Simulation summary

Task: estimate the DFT-r2SCAN result for TlYF6 in P2_1/m.
Answer: total magnetic moment 0.00 μB per formula unit

Q: What does DFT-r2SCAN give for Li4UO5 in I4/m?
A: The magnetic moment is 0.00 μB/formula unit.

Task: estimate the DFT-r2SCAN result for FeCu5Au6 in Immm.
Answer: total magnetic moment 0.00 μB/formula unit

Q: What does DFT-r2SCAN give for SrBi2NiSe5 in C2/m?
A: The total magnetic moment is 0.00 μB per formula unit.

Q: What does r2SCAN+rVV10 give for RbSnTe3 in P-1?
A: The net magnetic moment is 0.00 μB per formula unit.

Task: estimate the r2SCAN+rVV10 result for B1 PbTe.
Answer: net magnetic moment 0.00 μB/formula unit

Q: What does r2SCAN+rVV10 give for Sc2Pd2Hg in P4mm?
A: The net magnetic moment is 0.00 μB/formula unit.

Q: What does DFT-r2SCAN give for Ba4AgAu in P4/mmm?
A: The net magnetic moment per formula unit is 0.25 μB.

Q: What does DFT-HSE06 give for Fe4O5 in Cmcm (remark: not the ground state)?
A: The net moment is 18.0 μB/formula unit.

Task: estimate the DFT-r2SCAN result for orthorhombic Mn2B.
Answer: net moment 0.00 μB/formula unit

Task: estimate the DFT-PBEsol result for Fe3PdP in Pm-3m (remark: another spin order may be lower).
Answer: magnetic moment 7.21 μB per formula unit

Task: estimate the DFT-r2SCAN result for TlAuS2 in P4bm.
Answer: magnetic moment 0.00 μB/formula unit

Q: What does DFT-r2SCAN give for WBeB in P6_3/mmc?
A: The total magnetic moment per formula unit is 0.00 μB.

Task: estimate the DFT-r2SCAN result for La2Zn5Sn in Cmcm.
Answer: magnetic moment 0.00 μB/formula unit

Q: What does r2SCAN0 give for Cs2LiF3 in Cmcm?
A: The net moment is 0.00 μB per formula unit.

Task: estimate the BEEF-vdW result for TiMn2 in P63/mmc.
Answer: net magnetic moment per formula unit 1.0 μB

Q: What does r2SCAN+rVV10 give for Ca(SeH)Br in P6_3mc?
A: The total spin moment is 0.00 μB per formula unit.

Q: What does PBEsol+SOC give for Ba2CaRuO6 in I4/m (remark: not the ground state)?
A: The magnetic moment is 1.87 μB per formula unit.

Task: estimate the DFT-r2SCAN result for FeCoGaAl in I-4m2.
Answer: net moment per formula unit 0.00 μB

Q: What does DFT-PBEsol give for W4Ti3 in I4mm?
A: The total magnetic moment is 0.17 μB/formula unit.

Task: estimate the DFT-HSE06 result for Zn3SeS2 in Cc.
Answer: total magnetic moment 0.00 μB/formula unit

Task: estimate the DFT-r2SCAN result for Na3Cr2PaSe6 in C2/m.
Answer: total magnetic moment per formula unit 8.00 μB

Task: estimate the DFT-r2SCAN result for SrSn3O4 in P-62c.
Answer: total spin moment 0.00 μB per formula unit

Q: What does DFT-HSE06 give for BaLaVO4 in Cmcm (remark: another spin order may be lower)?
A: The magnetic moment per formula unit is 2.00 μB.

Q: What does DFT-r2SCAN give for Ba2FeRuO6 in P6_3mc?
A: The magnetic moment is 2.0 μB/formula unit.

Task: estimate the DFT-r2SCAN result for Sc3Co4Pd2In3 in I4/mmm.
Answer: magnetic moment 0.00 μB/formula unit

Q: What does DFT-r2SCAN give for BaCo4N2 in Immm?
A: The net magnetic moment per formula unit is 0.00 μB.

Q: What does PBE+U give for CrNbF6 in I4/mmm (remark: other calculations of this phase find no net moment)?
A: The net magnetic moment is 3.00 μB per formula unit.

Q: What does SCAN give for TaCo in Pm-3m (remark: not the ground state)?
A: The magnetic moment per formula unit is 1.85 μB.

Task: estimate the DFT-r2SCAN result for BeB2C2 in P63/mmc.
Answer: magnetic moment 0.00 μB/formula unit

Q: What does GAM give for ScMnFe4 in F-43m?
A: The magnetic moment is 13.31 μB/formula unit.

Task: estimate the DFT-r2SCAN result for Ba2ScCoO5 in Imma.
Answer: total spin moment 0.00 μB/formula unit